First-principles data

## thallium copper hafnium telluride TlCuHfTe$_3$ (#63)
r²SCAN+rVV10 results
total magnetic moment: 0.00 μB per formula unit

## Rb$_3$VSe$_3$S (#62)
r²SCAN+rVV10 results
magnetic moment per formula unit: 0.00 μB

## Li7Ag32AuF40 (P2)
DFT-r2SCAN results
net magnetic moment: 0.00 μB per formula unit

## intermetallic MoRh$_2$Al$_3$ (#123)
DFT-PBEsol results
net magnetic moment: 0.34 μB per formula unit

## intermetallic ScTaFeCo (#99)
DFT-r2SCAN results
remark: other calculations of this phase find no net moment
total magnetization per formula unit: 1.15 Bohr magnetons

## Sr$_{16}$Ca$_7$AlW$_7$SbO$_{48}$ (#1)
r²SCANh results
total spin moment: 0.00 μB per formula unit

## BaMn6Ni2Al3 (P6/mmm)
DFT-PBE results
magnetic moment per formula unit: 0.00 μB

## Na$_8$GeO$_3$N$_2$ (#1)
DFT-r2SCAN results
magnetic moment: 0.00 μB per formula unit

## KClF$_2$ (#123)
r²SCAN+rVV10 results
total magnetic moment: 0.00 μB per formula unit

## manganese germanide Mn$_5$Ge (#164)
DFT-PBEsol results
magnetic moment: 3.00 μB per formula unit

## intermetallic BeZn$_3$ (#194)
r²SCAN+rVV10 results
magnetic moment per formula unit: 0.00 μB

## Ba$_3$H$_2$Cl$_4$ (#11)
r²SCAN+rVV10 results
magnetic moment: 0.00 μB per formula unit

## Ca2FeMoO6 (P21/c, monoclinic)
DFT-r2SCAN results
total magnetic moment per formula unit: 0.00 μB

## barium silver sulfide BaAg$_2$S$_2$ (#164)
r²SCAN+rVV10 results
net magnetic moment: 0.00 μB per formula unit

## FeGeO (#38)
DFT-r2SCAN results
net moment: 0.00 μB/formula unit

## MgMnFe2As2 (P4mm)
DFT-r2SCAN results
total magnetization per formula unit: 1.00 Bohr magnetons